Computed values

GGA-PBEsol gives Nb (Cccm, #66) a unit cell volume (12 atoms) of 215.4 Å³. PET-MAD-S 1.6 (machine-learned potential) predicts that Hg4PbSiP4 (Amm2, #38) (remark: doubtful: it relaxed to a cell whose proportions differ from the given one's by over 8%) has a unit cell volume of 481.1 Å³ and a number of atoms in the cell of 20. PET-MAD-S 1.6+D3(BJ) (machine-learned potential) predicts that C20H24N4O10 (P-1, #2) has a unit cell volume of 1066 Å³ and a number of atoms in the cell of 116. MACE-MPA-0+D3(BJ) (machine-learned potential) predicts that hafnium chloride (HfCl4) (P2/c, #13) has a unit cell volume of 277.9 Å³ and a number of atoms in the cell of 10. GGA-PBEsol predicts that Y7LuC3N (R3m, #160) has a unit cell volume (hexagonal axes) of 770.5 Å³ and a number of atoms in the cell of 36. PET-OMAD-S (machine-learned potential) gives indium aluminum sulfide (InAlS2) (I212121, #24) a unit cell volume of 406.2 Å³, a number of formula units Z of 4 and a volume per atom of 25.39 Å³. HSE predicts that intermetallic V5Au (Cmmm, #65) has a unit cell volume of 163.9 Å³ and a number of atoms in the cell of 12. r2SCAN+rVV10 predicts that SrAg2SnSe2S2 (C2, #5) has a unit cell volume of 398.7 Å³, a number of atoms in the cell of 16 and a volume per atom of 24.92 Å³.